First-principles data

At the PET-MAD-S 1.6 (machine-learned potential) level, Cd₂LaRh (Cmcm) shows a unit-cell volume (16 atoms) of 360.4 Å³.
At the PET-OMAD-S (machine-learned potential) level, Cd₂Pb₄Se₃S₃ (P1) shows a cell volume of 302.0 Å³, a number of formula units Z of 1 and a volume per atom of 25.17 Å³.
At the PBEsol level, Na₃CdH₅ (I4/mcm) shows a unit cell volume of 484.9 Å³, a number of formula units Z of 4 and a volume per atom of 13.47 Å³.
At the r²SCAN level, Ru₂Ir (Cmcm) shows a cell volume V of 164.6 Å³ and a number of atoms in the cell of 12.
According to r²SCAN, half-Heusler TaFeSb (F-43m) has a cell volume V of 206.8 Å³, a number of formula units Z of 4 and a volume per atom of 17.23 Å³.
According to vdW-DF2, thortveitite-type indium disilicate has a cell volume V of 286.4 Å³ and a number of atoms in the cell of 22.
At the r²SCAN level, Zr₃Zn (P4/mmm) shows a cell volume of 84.12 Å³ and a number of atoms in the cell of 4.
At the MACE-MPA-0 (machine-learned potential) level, MnPdNi (P6̄m2) shows a unit cell volume (3 atoms) of 41.11 Å³ and a volume per atom of 13.70 Å³.
At the PBEsol level, NbSTe (F4̄3m) shows a conventional cell volume (48 atoms) of 1145 Å³.
According to PBEsol, Co₂RhPt (P3m1) has a volume of the conventional unit cell (8 atoms) of 101.9 Å³.
According to SevenNet-l3i5 (machine-learned potential), ytterbium monoselenide (YbSe) (Pm3̄m) has a conventional cell volume (Z = 1) of 46.06 Å³.
At the r²SCAN level, Cu2TaF8 (P-3m1) shows a unit cell volume (Z = 1) of 144.5 Å³.
According to PBEsol, alpha-cristobalite-like carbon dioxide (P4₁2₁2) has a conventional cell volume (12 atoms) of 90.37 Å³.
According to PBEsol, Co₂NiPt₂Cu (I4/mmm) has a volume of the conventional unit cell of 294.9 Å³, a number of atoms in the cell of 24 and a volume per atom of 12.29 Å³.
At the r2SCAN+U level, Cr₃Sb₅O₁₆ (Cc) shows a unit cell volume (96 atoms) of 1089 Å³ and a volume per atom of 11.34 Å³.
According to PBEsol, BeCu₂SiS₄ (I4̄2m) has a cell volume (Z = 2) of 260.3 Å³.